DFT results

With DFT-r2SCAN, we obtain for Cu2SnTe3 in Imm2, No. 44 a unit cell volume (12 atoms) of 344.5 Å³.
With DFT-PBEsol, we obtain for CsScO2 in P63/mmc, No. 194 a unit cell volume of 125.4 Å³ and a number of atoms in the cell of 8.
Calculations on GaAlNP in P3m1 with PET-OMAD-S (machine-learned potential) yield a unit cell volume (Z = 1) of 61.80 Å³ and a volume per atom of 15.45 Å³.
With DFT-PBE, we obtain for MgGa2As2 in R-3m a unit cell volume (hexagonal axes, 15 atoms) of 329.8 Å³.
With SevenNet-l3i5+D3(BJ) (machine-learned potential), we obtain for Sn2GeSiO8 in I-4, No. 82 a unit cell volume of 246.1 Å³, a number of formula units Z of 2 and a volume per atom of 10.25 Å³.
Calculations on SrMgZn in P4/nmm, No. 129 with PET-OMat-S (machine-learned potential) yield a unit cell volume (6 atoms) of 172.2 Å³.
With DFT-HSE06, we obtain for Ti3C2Si MAX phase a unit cell volume (Z = 2) of 141.8 Å³.
With DFT-PBEsol, we obtain for ScAlN2 in I41/amd, No. 141 a unit cell volume of 158.4 Å³, a number of formula units Z of 4 and a volume per atom of 9.901 Å³.